Q: What does PET-OMat-S (machine-learned potential) give for Ti3GaVSe8 in R3m (remark: without LO-TO splitting)?
A: The maximum zone-center phonon frequency (no LO-TO splitting) is 309 cm^-1.

Q: What does r2SCAN+rVV10 give for Y4SnTe4 in C2/m (remark: without LO-TO splitting)?
A: The maximum zone-center phonon frequency (no LO-TO splitting) is 183 cm^-1.

Task: estimate the r2SCAN+D3(BJ) result for TiSSe in P3m1 (remark: without LO-TO splitting).
Answer: maximum zone-center phonon frequency (no LO-TO splitting) 381 cm^-1

Task: estimate the bond-order (force field) result for cubic CdSe in F-43m (-3% biaxial strain in the (110) plane, other dimensions held) (remark: without LO-TO splitting).
Answer: maximum zone-center phonon frequency (no LO-TO splitting) 249 cm^-1
In experiments on unstrained CdSe (zincblende, F-43m), the zone-centre TO phonon is 169 cm⁻¹ (300 K).

Task: estimate the PET-OMAD-S (machine-learned potential) result for InGa3As2Sb2 in Amm2 (at 8 GPa) (remark: without LO-TO splitting).
Answer: maximum zone-center phonon frequency (no LO-TO splitting) 276 cm^-1

Task: estimate the SevenNet-l3i5 (machine-learned potential) result for Ti4V in I4/m (remark: without LO-TO splitting).
Answer: maximum zone-center phonon frequency (no LO-TO splitting) 191 cm^-1

Q: What does HSE06 hybrid DFT give for Sc2AlN3 in C2/m (+2.25% shear strain between [010] and [100]) (remark: without LO-TO splitting)?
A: The maximum zone-center phonon frequency (no LO-TO splitting) is 779 cm^-1.

Task: estimate the HSE06 hybrid DFT result for CoGeN2 in P6_3/mmc (remark: without LO-TO splitting).
Answer: maximum zone-center phonon frequency (no LO-TO splitting) 755 cm^-1

Task: estimate the HSE06 hybrid DFT result for LaBiAl2O6 in Imm2 (-3% uniaxial strain along [100]) (remark: without LO-TO splitting).
Answer: maximum zone-center phonon frequency (no LO-TO splitting) 791 cm^-1

Q: What does MACE-MPA-0 (machine-learned potential) give for MgCd4S4Te in I-4m2 (remark: without LO-TO splitting)?
A: The maximum zone-center phonon frequency (no LO-TO splitting) is 317 cm^-1.

Task: estimate the HSE06 hybrid DFT result for Ni5SiAs in P4/mmm (-1% uniaxial strain along [001]) (remark: without LO-TO splitting).
Answer: maximum zone-center phonon frequency (no LO-TO splitting) 327 cm^-1

Task: estimate the PET-MAD-S 1.6+D3(BJ) (machine-learned potential) result for K3HCl2 in P-3m1 (remark: without LO-TO splitting).
Answer: maximum zone-center phonon frequency (no LO-TO splitting) 631 cm^-1

Task: estimate the PBEsol+D3 result for Rb2BaSiSe4 in I-42m (remark: without LO-TO splitting).
Answer: maximum zone-center phonon frequency (no LO-TO splitting) 407 cm^-1

Task: estimate the r2SCAN meta-GGA result for Sc2PbHfO6 in R3 (remark: without LO-TO splitting).
Answer: maximum zone-center phonon frequency (no LO-TO splitting) 670 cm^-1

Task: estimate the rVV10 result for ZrNb3S8 in P-3m1 (remark: without LO-TO splitting).
Answer: maximum zone-center phonon frequency (no LO-TO splitting) 362 cm^-1

Task: estimate the r2SCAN meta-GGA result for Ca5V3O12F in P-1 (remark: without LO-TO splitting).
Answer: maximum zone-center phonon frequency (no LO-TO splitting) 931 cm^-1

Task: estimate the PET-OMat-S (machine-learned potential) result for Ta2RuN in P-6m2 (remark: without LO-TO splitting).
Answer: maximum zone-center phonon frequency (no LO-TO splitting) 503 cm^-1

Task: estimate the PET-OMat-S (machine-learned potential) result for CsCd4P3 in P4/mmm (remark: without LO-TO splitting).
Answer: maximum zone-center phonon frequency (no LO-TO splitting) 248 cm^-1

Q: What does PET-OMat-S (machine-learned potential) give for VSb2 in I4/mcm (-3% biaxial strain in the (110) plane) (remark: without LO-TO splitting)?
A: The maximum zone-center phonon frequency (no LO-TO splitting) is 280 cm^-1.

Q: What does r2SCAN meta-GGA give for Li2B6O9F2 in Cc (remark: without LO-TO splitting)?
A: The maximum zone-center phonon frequency (no LO-TO splitting) is 1567 cm^-1.

Task: estimate the r2SCAN meta-GGA result for Ca2(SO3)2·H2O in Pbcn (remark: without LO-TO splitting).
Answer: maximum zone-center phonon frequency (no LO-TO splitting) 3425 cm^-1

Task: estimate the DFT-LDA result for ZrPo in P6_3/mmc (+1% uniaxial strain along [1-100]) (remark: without LO-TO splitting).
Answer: maximum zone-center phonon frequency (no LO-TO splitting) 174 cm^-1

Task: estimate the SevenNet-l3i5 (machine-learned potential) result for RhPt2Sn2 in P-3m1 (on the lattice of RhPt2Ga2) (remark: without LO-TO splitting).
Answer: maximum zone-center phonon frequency (no LO-TO splitting) 270 cm^-1

Q: What does r2SCAN+rVV10 give for C4H4BrCsN2O3 in P2_1/c (remark: without LO-TO splitting)?
A: The maximum zone-center phonon frequency (no LO-TO splitting) is 3293 cm^-1.